- CsRbGeBr4 [I4mm], +1% biaxial strain in the (110) plane: PBEsol (remark: doubtful) static dielectric constant 32.9
- Li2EuSiS4 [I-42m]: r2SCAN E_hull 0.0 meV per atom, atomization energy per atom 4.28 eV per atom, density 3.34 g/cm³
- ScHf5N3 [C2/m]: r2SCAN elastic shear modulus 95.0 GPa, Young modulus 244 GPa, lateral contraction ratio ν 0.29, density 11.8 g/cm³, K 190 GPa, Ranganathan–Ostoja-Starzewski anisotropy index 2.4
- HfIrIn [P-62m]: r2SCAN mean Bader effective charge QB of Hf 1.69 e, mean Bader effective charge QB of Ir -1.85 e, mean Bader effective charge QB of In 0.16 e
- CuCd2GaTe4 [I-42m]: r2SCAN's bands fitted to HSE06's (with spin-orbit coupling) E_CBM − E_VBM of the bands used (HSE06+SOC) 1.05 eV
- Ca2AgBiS4 [Fmm2], Ca-on-Bi antisite: r2SCAN with HSE06 band edges (remark: further charges may be stable) trap level Et − Ev (0/−) 0.09 eV, trap depth Ec − Et (0/−) 1.22 eV
- ordered Ge0.125Si0.875 [P-43m], p-type transport: HSE06+SOC (S²σ/τ)_max at T = 300 K 14 ×10¹⁰ W/(m K² s), (S²σ/τ)_max at T = 600 K 41 ×10¹⁰ W/(m K² s), (S²σ/τ)_max at T = 900 K 73 ×10¹⁰ W/(m K² s)
- LaTeCl [P4/nmm]: r2SCAN+rVV10 and r2SCAN mean LO phonon frequency ωLO 23 meV
- BaRuZnP [P4/nmm]: r2SCAN occupation n_3p per P atom 3.8, occupied P 3p band centre relative to EF -4.26 eV
- Fe7Ni [Im-3m]: PBEsol minority-spin electron-phonon coupling constant λ 0.37, transport EPC parameter in the minority spin channel 0.41
- Mg2CdZn2Se5 [Imm2], (1 0 0) slab, 8.2 Å film: r2SCAN+D3(BJ) conduction band minimum below the vacuum level 3.59 eV
- TiTe5 [Cmcm]: r2SCAN+rVV10 bulk modulus K 26 GPa